Task: estimate the r²SCAN result for tetragonal Cu<sub>4</sub>Rh<sub>2</sub>Ca (I4/mmm).
Answer: unit cell volume 204.0 Å³ and number of formula units Z 2

Q: What does optB86b-vdW give for monoclinic AuIrBa<sub>3</sub> (P2<sub>1</sub>/m)?
A: The unit cell volume is 347.2 Å³ and the number of atoms in the cell is 10.

Task: estimate the SOGGA result for cubic Sn<sub>3</sub>In<sub>5</sub>Ni<sub>4</sub> (P-43m).
Answer: unit cell volume (Z = 1) 227.9 Å³ and volume per atom 19.00 Å³

Task: estimate the r2SCAN+rVV10 result for CaY2Te4 (P2/m).
Answer: unit cell volume 239.3 Å³ and number of formula units Z 1

Task: estimate the PBEsol result for hexagonal Ir<sub>3</sub>Ti<sub>3</sub>Ge<sub>2</sub>Si (P-62m).
Answer: unit cell volume 132.3 Å³ and number of formula units Z 1

Q: What does HSE06 give for orthorhombic La<sub>2</sub>SeSCl<sub>2</sub> (Pmn2<sub>1</sub>)?
A: The unit cell volume is 294.1 Å³ and the number of atoms in the cell is 12.

Q: What does BEEF-vdW give for TaVB4 (Immm)?
A: The unit cell volume is 103.4 Å³ and the number of atoms in the cell is 12.

Q: What does PET-OMAD-S (machine-learned potential) give for cubic TlPdTiLi (F-43m)?
A: The unit cell volume (Z = 4) is 255.2 Å³ and the volume per atom is 15.95 Å³.

Q: What does r²SCAN give for monoclinic Zn<sub>2</sub>Ca<sub>3</sub>As<sub>4</sub> (C2/m)?
A: The unit cell volume is 399.6 Å³ and the number of formula units Z is 2.

Q: What does r2SCAN+rVV10 give for orthorhombic InSrGe (Pnma)?
A: The unit cell volume (Z = 4) is 325.3 Å³.

Q: What does PBEsol give for monoclinic PtNiNb<sub>2</sub> (C2/m)?
A: The unit cell volume (Z = 4) is 239.0 Å³.

Task: estimate the LDA result for hexagonal close-packed nickel.
Answer: unit cell volume 20.05 Å³, number of atoms in the cell 2 and volume per atom 10.03 Å³

Task: estimate the r²SCAN result for orthorhombic Ir<sub>7</sub>CoFe<sub>4</sub> (Cmmm) (remark: not the ground state; doubtful).
Answer: unit cell volume (24 atoms) 321.1 Å³

Q: What does EAM (force field) give for cubic Laves phase Co<sub>2</sub>Ti?
A: The unit cell volume (24 atoms) is 314.6 Å³.

Task: estimate the r²SCAN result for TaNb5Mo4 (P4/mmm).
Answer: unit cell volume 169.3 Å³ and number of formula units Z 1

Task: estimate the PBEsol result for BaSnF6 (R-3m).
Answer: unit cell volume (hexagonal axes, Z = 3) 359.4 Å³

Q: What does r2SCAN+U give for orthorhombic vanadium dioxide (Pca2<sub>1</sub>)?
A: The unit cell volume is 117.4 Å³ and the number of atoms in the cell is 12.

Q: What does PBEsol give for orthorhombic SrRbI<sub>3</sub> (Pnma)?
A: The unit cell volume (20 atoms) is 863.8 Å³.

Q: What does LAK give for cubic Mo<sub>2</sub>TiNb (F-43m)?
A: The unit cell volume is 273.0 Å³ and the number of formula units Z is 4.

Q: What does r2SCAN+rVV10 give for monoclinic NbTi<sub>2</sub>S<sub>6</sub> (C2/m)?
A: The unit cell volume is 357.7 Å³, the number of formula units Z is 2 and the volume per atom is 19.87 Å³.

Q: What does PBE+U give for orthorhombic barium manganese fluoride (Cmc2<sub>1</sub>)?
A: The unit cell volume (Z = 4) is 403.2 Å³.

Task: estimate the r²SCAN result for tetragonal YLa<sub>2</sub>Ge (P4/mmm).
Answer: unit cell volume 111.6 Å³ and number of formula units Z 1

Task: estimate the PBEsol result for tetragonal Sn<sub>3</sub>IrCa (I4mm).
Answer: unit cell volume (Z = 2) 247.4 Å³ and volume per atom 24.74 Å³

Task: estimate the r²SCAN result for rhombohedral Pb<sub>2</sub>K<sub>2</sub>O<sub>3</sub> (R32).
Answer: unit cell volume (hexagonal axes, 21 atoms) 473.8 Å³